Computed values

| formula | symmetry | case | method | remark | result |
|---|---|---|---|---|---|
| beta-Ni2P2O7 | - | (110) face, 5.0 Å film | r2SCAN | not the ground state | highest spin magnetic moment among all atomic sites 1.691 μ_B |
| UNCl | P4/nmm | - | v2-sregTM | - | highest spin magnetic moment among all atomic sites 1.956 μ_B |
| LaMn4Se8 | R-3m | - | HSE06 | - | highest spin magnetic moment among all atomic sites 3.959 μ_B |
| HfWTi2O8 | C222 | - | HISS | - | highest spin magnetic moment among all atomic sites 0.581 μ_B |
| Tl2ReBr6 | C2/m | free-standing 2D crystal, 2 layers | HSE06 | not the ground state | highest spin magnetic moment among all atomic sites 2.228 μ_B |
| FrRhF6 | R-3 | - | r2SCAN+rVV10 | - | highest spin magnetic moment among all atomic sites 1.117 μ_B |
| weberite-type Gd3NbO7 | C222_1 | - | r2SCAN | - | highest spin magnetic moment among all atomic sites 6.750 μ_B |
| Fr2MoCuI6 | Fm-3m | at 1.5 GPa | PBEsol+SOC | not the ground state | highest spin magnetic moment among all atomic sites 2.379 μ_B; maximum absolute m_orb over all atomic sites 0.007 μ_B |